{"compound": "Ba3ScSe4F", "space_group": "I4/mcm", "method": "DFT (r2SCAN)", "magnetic moment per formula unit [μB]": 0.00}
{"compound": "TiMn", "space_group": "Pm-3m", "method": "DFT (r2SCAN)", "remark": "the magnetic order is undecided", "magnetic moment per formula unit [μB]": 0.9}
{"compound": "cubic ScTiMn4", "space_group": "#216", "method": "PBEsol+SOC", "remark": "another spin order may be lower", "magnetic moment per formula unit [μB]": 1.51}
{"compound": "trigonal TiGeSi2C2Sn2", "space_group": "#156", "method": "DFT (r2SCAN)", "remark": "another spin order may be lower", "magnetic moment per formula unit [μB]": 2.38}
{"compound": "cubic NbFeCo4", "space_group": "#216", "method": "DFT-PBEsol", "remark": "another spin order may be lower", "magnetic moment per formula unit [μB]": 6.44}
{"compound": "rhombohedral CoSc6AlO12", "space_group": "#148", "method": "DFT (r2SCAN)", "magnetic moment per formula unit [μB]": 0.00}
{"compound": "Ta3TiRu2Rh2Co4Al4", "space_group": "Fmm2", "method": "DFT (r2SCAN)", "remark": "another spin order may be lower", "magnetic moment per formula unit [μB]": 5.00}
{"compound": "triclinic Mg4Fe8SiO4(SO4)7F8", "space_group": "#1", "method": "r2SCAN+U", "magnetic moment per formula unit [μB]": 0.00}
{"compound": "orthorhombic Eu3Ti2O5", "space_group": "#71", "method": "DFT (r2SCAN)", "remark": "the magnetic order is undecided", "magnetic moment per formula unit [μB]": 0.00}
{"compound": "Nb6IrAu", "space_group": "Pm-3", "method": "DFT (r2SCAN)", "magnetic moment per formula unit [μB]": 0.00}
{"compound": "tetragonal YHfN2", "space_group": "#141", "method": "DFT (r2SCAN)", "magnetic moment per formula unit [μB]": 0.00}
{"compound": "Li2Ba3NpO6", "space_group": "C2/m", "method": "DFT (r2SCAN)", "magnetic moment per formula unit [μB]": 0.00}
{"compound": "cubic sodium bismuthate(V)", "space_group": "#227", "method": "DFT (r2SCAN)", "magnetic moment per formula unit [μB]": 0.00}
{"compound": "trigonal Y3Bi2Se", "space_group": "#164", "method": "r2SCAN+rVV10", "magnetic moment per formula unit [μB]": 0.00}
{"compound": "triclinic YTaF8", "space_group": "#2", "method": "HSE06+D3", "magnetic moment per formula unit [μB]": 0.00}
{"compound": "monoclinic La2Dy3Ge4", "space_group": "#14", "method": "DFT (r2SCAN)", "remark": "4f moments left out", "magnetic moment per formula unit [μB]": 0.00}